Simulation summary

| compound | symmetry | functional | result |
|---|---|---|---|
| ScZr2Mn | I4/mmm | DFT-r2SCAN | bare conduction-electron plasma energy Ep 2.46 eV; smallest principal value of unscreened ħω_p 2.24 eV; lowest plasmon excitation energy 15.01 eV; negative of the ratio of the real to the imaginary part of the permittivity at 633 nm 0.11; total solar absorptance of an opaque surface 39 %; visible light transmittance of a 10 nm film 19 % |
| Ho2RhSi3 | P63/mmc, hexagonal | DFT-r2SCAN | bare conduction-electron plasma energy Ep 2.91 eV; smallest principal value of unscreened ħω_p 2.85 eV; lowest plasmon excitation energy 16.38 eV; total solar absorptance of an opaque surface 48 %; visible light transmittance of a 10 nm film 25 %; width of the hyperbolic region 0.00 eV |
| CuGa5 | Cmmm | DFT-r2SCAN | bare conduction-electron plasma energy Ep 8.99 eV; smallest principal value of unscreened ħω_p 7.65 eV; lowest plasmon excitation energy 13.81 eV; negative of the ratio of the real to the imaginary part of the permittivity at 633 nm 1.3; total solar absorptance of an opaque surface 15 %; visible light transmittance of a 10 nm film 11 % |
| La8GaAl2 | C2/m | DFT-r2SCAN | bare conduction-electron plasma energy Ep 2.11 eV; smallest principal value of unscreened ħω_p 2.01 eV; lowest plasmon excitation energy 11.47 eV; negative of the ratio of the real to the imaginary part of the permittivity at 633 nm 0.32; total solar absorptance of an opaque surface 35 %; visible light transmittance of a 10 nm film 18 % |
| Mg2Cu5Zn | P4/mmm | DFT-r2SCAN | bare conduction-electron plasma energy Ep 8.56 eV; smallest principal value of unscreened ħω_p 8.48 eV; lowest plasmon excitation energy 13.24 eV; negative of the ratio of the real to the imaginary part of the permittivity at 633 nm 7.1; total solar absorptance of an opaque surface 17 %; visible light transmittance of a 10 nm film 60 % |
| Pd8GeTe2 | C2/m, monoclinic | DFT-r2SCAN | bare conduction-electron plasma energy Ep 3.55 eV; smallest principal value of unscreened ħω_p 2.75 eV; lowest plasmon excitation energy 12.98 eV; negative of the ratio of the real to the imaginary part of the permittivity at 633 nm 0.17; total solar absorptance of an opaque surface 43 %; visible light transmittance of a 10 nm film 28 % |
| FeAu4 | I4/mmm, tetragonal | DFT-r2SCAN | bare conduction-electron plasma energy Ep 7.19 eV; smallest principal value of unscreened ħω_p 6.47 eV; negative of the ratio of the real to the imaginary part of the permittivity at 633 nm 0.95; total solar absorptance of an opaque surface 29 %; visible light transmittance of a 10 nm film 36 %; width of the hyperbolic region 0.00 eV |
| CaZn2Al | Cmcm | DFT-r2SCAN | bare conduction-electron plasma energy Ep 4.88 eV; smallest principal value of unscreened ħω_p 3.81 eV; lowest plasmon excitation energy 12.70 eV; negative of the ratio of the real to the imaginary part of the permittivity at 633 nm 0.45; total solar absorptance of an opaque surface 36 %; visible light transmittance of a 10 nm film 20 % |
| Y7Mg | Fm-3m, cubic | DFT-r2SCAN | bare conduction-electron plasma energy Ep 2.37 eV; lowest plasmon excitation energy 11.31 eV; negative of the ratio of the real to the imaginary part of the permittivity at 633 nm 0.63; total solar absorptance of an opaque surface 39 %; visible light transmittance of a 10 nm film 35 %; average interband ε₂ between 800 and 2500 nm 41 |
| La2Au3Zn6 | P-62m, hexagonal | DFT-r2SCAN | bare conduction-electron plasma energy Ep 3.67 eV; smallest principal value of unscreened ħω_p 3.11 eV; lowest plasmon excitation energy 11.72 eV; negative of the ratio of the real to the imaginary part of the permittivity at 633 nm 0.62; total solar absorptance of an opaque surface 32 %; visible light transmittance of a 10 nm film 26 % |
| TaRuP | Pnma, orthorhombic | DFT-r2SCAN | bare conduction-electron plasma energy Ep 2.07 eV; smallest principal value of unscreened ħω_p 1.62 eV; total solar absorptance of an opaque surface 44 %; visible light transmittance of a 10 nm film 15 %; average interband ε₂ between 800 and 2500 nm 29 |
| CaNi4As2 | R-3m, rhombohedral | DFT-r2SCAN | bare conduction-electron plasma energy Ep 3.89 eV; smallest principal value of unscreened ħω_p 1.31 eV; lowest plasmon excitation energy 16.11 eV; negative of the ratio of the real to the imaginary part of the permittivity at 633 nm 0.32; total solar absorptance of an opaque surface 43 %; visible light transmittance of a 10 nm film 36 % |
| ordered ScTe0.5Se0.5 | R-3m, rhombohedral | DFT-r2SCAN | bare conduction-electron plasma energy Ep 2.99 eV; smallest principal value of unscreened ħω_p 1.76 eV; lowest plasmon excitation energy 17.47 eV; negative of the ratio of the real to the imaginary part of the permittivity at 633 nm 0.43; total solar absorptance of an opaque surface 52 %; visible light transmittance of a 10 nm film 60 % |
| CaLa2Ag | Immm, orthorhombic | DFT-r2SCAN | bare conduction-electron plasma energy Ep 3.21 eV; smallest principal value of unscreened ħω_p 2.67 eV; lowest plasmon excitation energy 10.29 eV; negative of the ratio of the real to the imaginary part of the permittivity at 633 nm 0.57; total solar absorptance of an opaque surface 34 %; visible light transmittance of a 10 nm film 27 % |
| CaLaGaAl | F-43m, cubic | DFT-r2SCAN | bare conduction-electron plasma energy Ep 4.58 eV; lowest plasmon excitation energy 12.28 eV; total solar absorptance of an opaque surface 39 %; visible light transmittance of a 10 nm film 14 %; average interband ε₂ between 800 and 2500 nm 17 |
| Y2Pt3Zn | Fmmm, orthorhombic | DFT-r2SCAN | bare conduction-electron plasma energy Ep 3.77 eV; smallest principal value of unscreened ħω_p 3.44 eV; lowest plasmon excitation energy 12.19 eV; total solar absorptance of an opaque surface 43 %; visible light transmittance of a 10 nm film 29 %; width of the hyperbolic region 0.00 eV |
| Ca3Pa2ZrN6 | C2/m, monoclinic | DFT-r2SCAN | bare conduction-electron plasma energy Ep 2.64 eV; smallest principal value of unscreened ħω_p 2.06 eV; lowest plasmon excitation energy 1.64 eV; energy width of the transparent range above the plasmon 0.00 eV; total solar absorptance of an opaque surface 69 %; visible light transmittance of a 10 nm film 70 % |
| Zr2In3 | P4/m, tetragonal | DFT-r2SCAN | bare conduction-electron plasma energy Ep 3.54 eV; smallest principal value of unscreened ħω_p 2.79 eV; lowest plasmon excitation energy 13.77 eV; total solar absorptance of an opaque surface 46 %; visible light transmittance of a 10 nm film 22 %; width of the hyperbolic region 0.00 eV |
| Y3PdAl2 | P4/mmm | DFT-r2SCAN | bare conduction-electron plasma energy Ep 3.39 eV; smallest principal value of unscreened ħω_p 3.02 eV; lowest plasmon excitation energy 12.91 eV; negative of the ratio of the real to the imaginary part of the permittivity at 633 nm 0.03; total solar absorptance of an opaque surface 43 %; visible light transmittance of a 10 nm film 21 % |
| SrPtP2 | Cmcm, orthorhombic | DFT-r2SCAN | bare conduction-electron plasma energy Ep 2.24 eV; smallest principal value of unscreened ħω_p 1.75 eV; lowest plasmon excitation energy 15.62 eV; total solar absorptance of an opaque surface 63 %; visible light transmittance of a 10 nm film 38 %; width of the hyperbolic region 0.10 eV |
| Ni3IrGa4 | I4/mmm, tetragonal | DFT-r2SCAN | bare conduction-electron plasma energy Ep 4.40 eV; smallest principal value of unscreened ħω_p 3.76 eV; lowest plasmon excitation energy 19.12 eV; negative of the ratio of the real to the imaginary part of the permittivity at 633 nm 0.05; total solar absorptance of an opaque surface 41 %; visible light transmittance of a 10 nm film 33 % |
| AgZnGaAl2 | P21/m, monoclinic | DFT-r2SCAN | bare conduction-electron plasma energy Ep 7.34 eV; smallest principal value of unscreened ħω_p 6.44 eV; lowest plasmon excitation energy 13.43 eV; negative of the ratio of the real to the imaginary part of the permittivity at 633 nm 1.3; total solar absorptance of an opaque surface 16 %; visible light transmittance of a 10 nm film 12 % |
| ordered In1.5Ga1.5Sn4 | Immm, orthorhombic | DFT-r2SCAN | bare conduction-electron plasma energy Ep 5.99 eV; smallest principal value of unscreened ħω_p 5.90 eV; lowest plasmon excitation energy 12.89 eV; negative of the ratio of the real to the imaginary part of the permittivity at 633 nm 1.3; total solar absorptance of an opaque surface 16 %; visible light transmittance of a 10 nm film 12 % |
| LaAuGe2 | Cmcm, orthorhombic | DFT-r2SCAN | bare conduction-electron plasma energy Ep 3.54 eV; smallest principal value of unscreened ħω_p 2.73 eV; lowest plasmon excitation energy 13.00 eV; negative of the ratio of the real to the imaginary part of the permittivity at 633 nm 0.09; total solar absorptance of an opaque surface 40 %; visible light transmittance of a 10 nm film 25 % |
| Sc5SeS5 | C2/m | DFT-r2SCAN | bare conduction-electron plasma energy Ep 3.98 eV; smallest principal value of unscreened ħω_p 3.15 eV; lowest plasmon excitation energy 1.89 eV; energy width of the transparent range above the plasmon 0.00 eV; total solar absorptance of an opaque surface 54 %; visible light transmittance of a 10 nm film 87 % |
| CaCr4O8 | R-3m, rhombohedral | r²SCAN+U | bare conduction-electron plasma energy Ep 1.29 eV; smallest principal value of unscreened ħω_p 0.16 eV; lowest plasmon excitation energy 9.66 eV; total solar absorptance of an opaque surface 84 %; visible light transmittance of a 10 nm film 93 %; width of the hyperbolic region 0.11 eV |
| SrLa5P6 | C2/m, monoclinic | r²SCAN+rVV10 | bare conduction-electron plasma energy Ep 2.40 eV; smallest principal value of unscreened ħω_p 2.32 eV; lowest plasmon excitation energy 10.58 eV; total solar absorptance of an opaque surface 69 %; visible light transmittance of a 10 nm film 54 %; width of the hyperbolic region 0.00 eV |
| Ca3Ir2Zn | R-3c | DFT-r2SCAN | bare conduction-electron plasma energy Ep 3.93 eV; smallest principal value of unscreened ħω_p 2.24 eV; lowest plasmon excitation energy 9.17 eV; negative of the ratio of the real to the imaginary part of the permittivity at 633 nm 0.18; total solar absorptance of an opaque surface 52 % |
| SrZrCu4Al2 | P-6m2, hexagonal | DFT-r2SCAN | bare conduction-electron plasma energy Ep 3.60 eV; smallest principal value of unscreened ħω_p 1.83 eV; lowest plasmon excitation energy 13.33 eV; total solar absorptance of an opaque surface 46 %; visible light transmittance of a 10 nm film 26 %; width of the hyperbolic region 0.12 eV |
| W2RuB2 | Pnnm, orthorhombic | DFT-r2SCAN | bare conduction-electron plasma energy Ep 3.55 eV; smallest principal value of unscreened ħω_p 2.95 eV; total solar absorptance of an opaque surface 37 %; visible light transmittance of a 10 nm film 15 %; width of the hyperbolic region 0.00 eV; average interband ε₂ between 800 and 2500 nm 54 |
| Ca12MgAg6 | Im-3 | DFT-r2SCAN | bare conduction-electron plasma energy Ep 2.93 eV; lowest plasmon excitation energy 4.28 eV; energy width of the transparent range above the plasmon 0.00 eV; negative of the ratio of the real to the imaginary part of the permittivity at 633 nm 1.4; total solar absorptance of an opaque surface 26 %; visible light transmittance of a 10 nm film 53 % |
| Y3Mg3AuAl2 | P-62m, hexagonal | DFT-r2SCAN | bare conduction-electron plasma energy Ep 3.02 eV; smallest principal value of unscreened ħω_p 1.88 eV; lowest plasmon excitation energy 12.18 eV; negative of the ratio of the real to the imaginary part of the permittivity at 633 nm 0.38; total solar absorptance of an opaque surface 39 %; visible light transmittance of a 10 nm film 26 % |